Computed values

| crystal | space group | theory | result |
|---|---|---|---|
| C₂₆H₂₄N₆O₈ | P1̄, #2 | r2SCAN+rVV10 | volume of the conventional unit cell (Z = 1) 553.6 Å³ |
| Ca₈Ta₁₁AsO₃₈ | P2, #3 | r2SCANh | volume of the conventional unit cell (58 atoms) 780.7 Å³; volume per atom 13.46 Å³ |
| Li₂HgSe₂ | P3m1, #156 | r2SCAN+rVV10 | volume of the conventional unit cell (Z = 1) 105.1 Å³ |
| BaCaSn₂O₆ | Fm3̄m, #225 | rigid-ion Morse (force field) | volume of the conventional unit cell 540.9 Å³; number of formula units Z 4 |
| Sr₂MgZn₆ | P3̄m1, #164 | DFT (r2SCAN) | volume of the conventional unit cell 193.1 Å³; number of formula units Z 1 |
| RuGe₂ | I4/mcm, #140 | PET-OMat-S (machine-learned potential) | volume of the conventional unit cell 189.2 Å³; number of formula units Z 4; volume per atom 15.77 Å³ |
| InGa₃Sb₄ | Amm2, #38 | PBE+D3(BJ) | volume of the conventional unit cell 492.4 Å³; number of formula units Z 2 |
| Y₂Zr₅O₁₃ | P1, #1 | DFT-PBE | volume of the conventional unit cell (Z = 1) 244.6 Å³ |
| PtNi₃S₆ | R32, #155 | PET-OMat-S (machine-learned potential) | volume of the conventional unit cell (hexagonal axes, Z = 6) 939.9 Å³ |
| RbLiGeF₆ | P312, #149 | DFT (r2SCAN) | volume of the conventional unit cell 137.6 Å³; number of atoms in the cell 9 |
| TiIrO₃ | R3, #146 | PET-OMat-S (machine-learned potential) | volume of the conventional unit cell (hexagonal axes) 329.5 Å³; number of formula units Z 6 |
| HfSeTe | F4̄3m, #216 | DFT (r2SCAN) | volume of the conventional unit cell 1412 Å³; number of atoms in the cell 48 |
| RbLiHfTeO6 | R3 | r2SCAN+rVV10 | volume of the conventional unit cell (hexagonal axes, 30 atoms) 379.5 Å³ |
| Fe2RhPd2Pt | Pmc21 | DFT (r2SCAN) | volume of the conventional unit cell (12 atoms) 170.2 Å³ |
| CsDyO₂ | R3̄m, #166 | SevenNet-0 (machine-learned potential) | volume of the conventional unit cell (hexagonal axes) 226.1 Å³; number of formula units Z 3 |
| La₂Pd₄AuZn₃ | P4̄m2, #115 | DFT (r2SCAN) | volume of the conventional unit cell 196.1 Å³; number of formula units Z 1 |
| PtPd₂RuSi₄ | Pm, #6 | SevenNet-l3i5 (machine-learned potential) | volume of the conventional unit cell 118.3 Å³; number of formula units Z 1 |
| LaScAsTe | R3m, #160 | DFT (r2SCAN) | volume of the conventional unit cell (hexagonal axes) 326.7 Å³; number of atoms in the cell 12; volume per atom 27.23 Å³ |
| Ba2Sr8Mg | C2/m | DFT (r2SCAN) | volume of the conventional unit cell 1190 Å³; number of atoms in the cell 22 |
| Bi₃AsS₃ | P2₁/m, #11 | SOGGA | volume of the conventional unit cell (Z = 2) 364.3 Å³ |
| Cu3Au-type HfIr₃ | - | RPBE | volume of the conventional unit cell (4 atoms) 63.16 Å³ |
| Mg₃Hg₃S₄Se₂ | Cm, #8 | DFT-PBEsol | volume of the conventional unit cell (Z = 2) 501.4 Å³ |
| SrCa3Sc2Ag8Ge6 | Fmm2 | PET-MAD-S 1.6 (machine-learned potential) | volume of the conventional unit cell 1720 Å³; number of atoms in the cell 80 |
| RbCu₂Cl₃ | Cmcm, #63 | hybrid DFT (HSE06) | volume of the conventional unit cell (24 atoms) 631.4 Å³ |
| rock-salt PbTe | Fm-3m | DFT-PBE | volume of the conventional unit cell (8 atoms) 281.4 Å³ |
| SrCr₂O₄ | P2₁/m, #11 | r2SCAN+U | volume of the conventional unit cell 176.1 Å³; number of atoms in the cell 14 |
| YSc₂AlN₄ | Cm, #8 | DFT-PBEsol | volume of the conventional unit cell 182.2 Å³; number of formula units Z 2 |
| Ti₂V₄CN₅ | P3m1, #156 | DFT (r2SCAN) | volume of the conventional unit cell (Z = 1) 108.3 Å³ |
| BaZnF₄ (barium zinc fluoride) | Cmc2₁, #36 | revPBE | volume of the conventional unit cell 393.6 Å³; number of atoms in the cell 24; volume per atom 16.40 Å³ |
| MgScIrNi | F4̄3m, #216 | DFT (LDA) | volume of the conventional unit cell 233.3 Å³; number of formula units Z 4 |
| Ca₂TiSnO₆ | R3, #146 | r2SCAN+rVV10 | volume of the conventional unit cell (hexagonal axes, Z = 3) 381.1 Å³ |
| CaSnO₃ (calcium stannate) | Pnma, #62 | PBE0 | volume of the conventional unit cell 246.4 Å³; number of formula units Z 4; volume per atom 12.32 Å³ |